First-principles data

Na4Mg4Pb3 (C2/m) by r²SCAN -> net moment per formula unit 0.00 μB
CaMn3V4O12 (No. 204) by PBE -> magnetic moment 18.99 μB/formula unit
BaAuGe (No. 194) by r²SCAN (remark: the magnetic order is undecided) -> magnetic moment 0.15 μB per formula unit
BiTa3O9 (Pc) by HSE06 -> magnetic moment 0.00 μB/formula unit
MgPtO3 (No. 161) by r²SCAN -> magnetic moment 0.00 μB/formula unit
HfPt2 (Cmcm) by r²SCAN -> total magnetic moment 0.00 μB per formula unit
La4NiAg3 (Pmm2) by r²SCAN -> magnetic moment 0.36 μB per formula unit
CsIF6 (Fm-3m) by PBE -> net magnetic moment 0.00 μB/formula unit
Co2NiAl3 (No. 164) by LDA (VWN) -> total magnetic moment 0.71 μB/formula unit
Mg4Sn3GeN8 (No. 6) by r²SCAN+rVV10 -> total moment μ_tot 0.00 μB per formula unit
Ba2NiMnO6 (No. 166) by r²SCAN (remark: the magnetic order is undecided) -> total spin moment 3.0 μB per formula unit
antimony oxysulfide (No. 129) by optB86b-vdW -> total spin moment per formula unit 0.00 μB
beta-Zn2V2O7 (C2/m) by r²SCAN -> total spin moment per formula unit 0.00 μB
ZrIrBi (No. 216) by r²SCAN -> net moment per formula unit 0.00 μB
Ni4AlSi (No. 31) by r²SCAN -> net magnetic moment 0.00 μB/formula unit
LaFe2Al (R-3m) by rSCAN (remark: another spin order may be lower) -> total spin moment 3.83 μB per formula unit
Tc5FeRh2 (Amm2) by r²SCAN -> net magnetic moment per f.u. 0.00 μB
CaMnCoGe2 (P4/mmm) by PBE -> total spin moment per formula unit 0.00 μB
HfCo2P2 (No. 139) by WC (remark: other calculations of this phase find no net moment) -> net magnetic moment 0.89 μB per formula unit
rock-salt europium monoxide by PBE -> net magnetic moment 7.0 μB per formula unit
Co2GaAs (No. 187) by r²SCAN -> net moment per formula unit 0.00 μB
Cs3Na2UCl9 (No. 164) by r²SCAN+U -> magnetic moment per formula unit 2.00 μB
Fe2In2Th4AsPO10 (No. 99) by r²SCAN -> total magnetic moment 0.00 μB per formula unit
Na3NbSe4 (No. 215) by PBE -> total magnetic moment per formula unit 0.00 μB
Cs3PSe4 (Pnma) by r²SCAN+rVV10 -> net magnetic moment 0.00 μB/formula unit
CoPt2Pd3 (R32) by HSE06 (remark: another spin order may be lower) -> total moment μ_tot 4.34 μB per formula unit
BiTh3Te2 (P4/mmm) by r²SCAN+rVV10 -> magnetic moment 0.00 μB/formula unit
SbS2F6 (No. 14) by r²SCAN+rVV10 -> net magnetic moment 0.00 μB/formula unit
Sr2GaGeP (No. 11) by HSE06 -> magnetic moment 0.00 μB per formula unit
Cs4(N3)3Br (No. 204) by r²SCAN -> net magnetic moment per f.u. 0.00 μB
LuZr2N3 (No. 71) by r²SCAN -> net moment per formula unit 0.00 μB
CsScH4 (No. 123) by r²SCAN+rVV10 -> total spin moment 0.00 μB per formula unit